First-principles data

Sr2Ir4Sn3Ge (P-4m2), 119Sn Mössbauer parameters by r2SCAN meta-GGA -> ⟨δ⟩ relative to CaSnO3 or SnO2 1.58 mm/s
La2Cu4GaSn3 (P-4m2), 119Sn Mössbauer parameters by r2SCAN meta-GGA -> ⟨δ⟩ relative to CaSnO3 or SnO2 1.75 mm/s